Simulation summary

Formula; Symmetry; Functional; Result
C₃TiZr₂; P3̄m1; DFT (PBE); "cell volume V 72.74 Å³; number of formula units Z 1"
F₆HfK₂; Cccm; r2SCAN meta-GGA; "cell volume V (Z = 4) 548.6 Å³; volume per atom 15.24 Å³"